Task: estimate the MACE-MPA-0 (machine-learned potential) result for SiO2 in C2/m.
Answer: unit cell volume 152.4 Å³, number of formula units Z 6 and volume per atom 8.467 Å³